Within DFT (r2SCAN), Ni2Rh2GeSi (P4mm) is found to have a cell volume per atom of 12.5 Å^3/atom.